* fct CoPt: r²SCAN cell volume V 26.69 Å³, number of formula units Z 1, volume per atom 13.34 Å³
* Mg2NiCd2Zn in F222: vdW-DF2 unit-cell volume 924.3 Å³, number of formula units Z 8, volume per atom 19.26 Å³
* KSnBi in P6<sub>3</sub>mc, hexagonal: r²SCAN+rVV10 cell volume V (Z = 2) 228.1 Å³
* MnZnSb<sub>2</sub>O<sub>7</sub> in C2, monoclinic: SevenNet-0 (machine-learned potential) unit cell volume (22 atoms) 329.7 Å³
* In<sub>2</sub>SbSe in P4/mmm, tetragonal: TM cell volume (4 atoms) 103.1 Å³
* Ir<sub>3</sub>Rh in Pm-3m, cubic: N12 volume of the unit cell (4 atoms) 55.97 Å³
* FeCoB<sub>2</sub> in Amm2, orthorhombic: PET-OMat-S (machine-learned potential) volume of the unit cell (Z = 2) 62.86 Å³, volume per atom 7.858 Å³
* HfRu<sub>3</sub>Ga<sub>2</sub> in P-3m1, trigonal: r²SCAN cell volume 87.42 Å³, number of formula units Z 1
* RuCuNi in P3m1, trigonal: PET-OMat-S (machine-learned potential) unit cell volume 37.03 Å³, number of atoms in the cell 3
* fluorite-type tin(IV) oxide: GGA-PBE volume of the conventional unit cell (Z = 4) 140.8 Å³
* HgGa<sub>4</sub>Sb<sub>4</sub>Te in R3m, rhombohedral: SevenNet-l3i5 (machine-learned potential) unit cell volume (hexagonal axes) 930.1 Å³, number of formula units Z 3
* Sc<sub>4</sub>TeS<sub>2</sub> in Cmcm, orthorhombic: r²SCAN unit cell volume 570.6 Å³, number of atoms in the cell 28
* Ag<sub>2</sub>InGaTe<sub>4</sub> in I-4, tetragonal: GGA-PBE cell volume V 542.7 Å³, number of formula units Z 2, volume per atom 33.92 Å³
* YSbO<sub>4</sub> in I4<sub>1</sub>/a, tetragonal: GGA-PBEsol unit cell volume (Z = 4) 297.5 Å³
* SnGeClF<sub>3</sub> in Aem2, orthorhombic: r²SCAN+rVV10 volume of the conventional unit cell 452.4 Å³, number of atoms in the cell 24
* titanium orthosilicate in P2<sub>1</sub>, monoclinic: GGA-PBEsol unit cell volume (Z = 2) 246.4 Å³
* 51R-carborundum in R3m, rhombohedral: GGA-PBEsol cell volume V (hexagonal axes) 1054 Å³, number of formula units Z 51, volume per atom 10.33 Å³
* Au5CuBi4 in I4: GGA-PBEsol cell volume V (Z = 2) 439.1 Å³
* MoCo<sub>8</sub> in I4/mmm, tetragonal: PET-OMat-S (machine-learned potential) unit cell volume 201.7 Å³, number of formula units Z 2
* NaAsS<sub>2</sub> in C2/c, monoclinic: r²SCAN conventional cell volume (Z = 4) 361.8 Å³, volume per atom 22.61 Å³
* Co3Ir in P63/mmc: PET-OMat-S (machine-learned potential) volume of the unit cell (Z = 2) 94.38 Å³, volume per atom 11.80 Å³
* ScB12 in Fm-3m: HSE volume of the unit cell (52 atoms) 401.7 Å³
* WGaI<sub>6</sub> in F-43m, cubic: r²SCAN+SOC unit cell volume (Z = 4) 1375 Å³, volume per atom 42.95 Å³
* scandium orthoaluminate perovskite in Pnma, orthorhombic: r²SCAN0 unit cell volume 182.4 Å³, number of atoms in the cell 20